Simulation summary

When V2MnNi9 (space group #123) is calculated with r2SCAN with spin–orbit coupling, the μ_orb of V (spins ∥ c) is -0.003 μB and the m_orb(V) for M ∥ a is 0.000 μB. We ran r2SCAN+rVV10 with HSE06 band edges on interstitial Mg in Rb2Mg5As4 (space group Cmcm) (in the growth that favours it most) and found that its formation energy for EF in the middle of the band gap is 1.61 eV. We ran r2SCAN+rVV10 on Mg6SeS5 (space group #12) and found that its E_f is -1.66 eV per atom. We ran PET-OMat-S (machine-learned potential) on Ir2RhCu (space group #99) and found that its lowest zone-centre optic mode frequency (negative when imaginary) is 119.6 cm-1. We ran r2SCAN+rVV10 on Ag2HgPdCl6 (space group P-1) and found that its average Ag Bader charge is 0.58 e, its average Hg Bader charge is 0.92 e, its average Pd Bader charge is 0.66 e and its average Cl Bader charge is -0.46 e. When Cs2ThSe3 (space group #12) is calculated with r2SCAN with spin–orbit coupling, the VB spin splitting is 0.00 meV, the valence-band spin-splitting coefficient α is 0.00 eV Å, the energy separation of the spin-split conduction bands is 0.00 meV and the conduction-band spin-splitting coefficient α is 0.00 eV Å. We ran DD-r2SCANH on MgZn2SSe2 (space group #119) and found that its calculated min. direct gap is 3.470 eV. When RaSrN4 (space group #5) is calculated with DFT-r2SCAN, the calculated VBM–CBM gap is 0.00 eV. We ran DFT-r2SCAN on Ca2PtAlO6 (space group P21/c) (at 300 K) (remark: metallic, and in good metals electrons carry most of the heat; the lattice part leaves out scattering by electrons, so may be too high) and found that its a-axis lattice thermal conductivity of a single 100 nm grain is 4.8 W/(m·K), its lattice thermal conductivity along the b axis within a single 100 nm grain is 5.1 W/(m·K) and its intragranular κ_lat along the c axis (grain size 100 nm) is 5.4 W/(m·K). When Tl3AcSc2Se6 (space group #12) is calculated with r2SCAN+rVV10, the main component Vzz of the EFG tensor at Sc is 0.41 ×10²¹ V/m², the EFG asymmetry (Sc) is 0.08, the absolute value of the nuclear quadrupole coupling constant of scandium is 2.21 MHz, the highest ν_NQR(Sc) is 0.472 MHz, the main component Vzz of the EFG tensor at Ac is 14.9 ×10²¹ V/m² and the EFG asymmetry (Ac) is 0.40. When A15 V3Sn (space group #223) (-3.6% strain along the [111] axis, no transverse cell relaxation) is calculated with DFT-r2SCAN, the mean nearest-neighbour distance is 2.511 Å, the shortest V–X distance (X in the first shell) is 2.440 Å and the distance from V to its farthest first-shell neighbor is 3.099 Å. When DyZn5 (space group P6/mmm) is calculated with DFT-r2SCAN, the a-axis resistivity at 300 K is 21 μΩ-cm and the ρ (I ∥ c) at 300 K is 13 μΩ-cm.